DFT results

GGA-PBEsol run on cubic Cd3Sb2 [Pn-3m] finished: unit cell volume (Z = 2) = 301.7 Å³
BLYP run on hexagonal AlRh6Si4 [P-6m2] finished: unit-cell volume = 163.9 Å³, number of atoms in the cell = 11
r2SCAN+rVV10 run on monoclinic K3GdAs2S8 [C2/c] finished: unit cell volume = 1502 Å³, number of formula units Z = 4
GGA-PBEsol run on rock-salt YSe [Fm-3m] finished: cell volume = 184.3 Å³, number of atoms in the cell = 8
r2SCAN+rVV10 run on hexagonal Zn3HfS5 [P-6m2] finished: volume of the conventional unit cell = 190.8 Å³, number of atoms in the cell = 9, volume per atom = 21.20 Å³
HSE06+D3 run on monoclinic zirconium triselenide [P2_1/m] finished: conventional cell volume = 193.7 Å³, number of atoms in the cell = 8
vdW-DF2 run on tetragonal HfSiC2 [P-4m2] finished: volume of the conventional unit cell (Z = 1) = 55.46 Å³
r2SCAN meta-GGA run on Eu2IrIn [Fm-3m] finished: volume of the conventional unit cell (16 atoms) = 396.5 Å³
r2SCAN+rVV10 run on triclinic Ag5TiS4 [P-1] finished: cell volume (20 atoms) = 367.6 Å³
GGA-PBEsol run on hexagonal TlBi2 [P6/mmm] finished: unit cell volume = 91.76 Å³, number of formula units Z = 1, volume per atom = 30.59 Å³
r2SCANh run on La4FeSb2Se10 [Pbcm] finished: conventional cell volume (68 atoms) = 1750 Å³
MACE-MPA-0+D3(BJ) (machine-learned potential) run on ZrS2 [P63mc] finished: volume of the conventional unit cell (6 atoms) = 134.5 Å³
GGA-PBEsol run on Ca2Rh3Zn [R-3m] finished: cell volume (hexagonal axes, Z = 3) = 311.0 Å³
PET-OMat-S (machine-learned potential) run on cubic Ni3Sb [Pm-3m] finished: unit-cell volume = 51.54 Å³, number of formula units Z = 1, volume per atom = 12.89 Å³
r2SCAN meta-GGA run on SrCaF2 [R-3m] finished: unit cell volume (hexagonal axes) = 276.3 Å³, number of formula units Z = 3
r2SCAN meta-GGA run on rhombohedral Hf2Zr3CN4 [R-3m] finished: conventional cell volume (hexagonal axes) = 361.0 Å³, number of atoms in the cell = 30, volume per atom = 12.03 Å³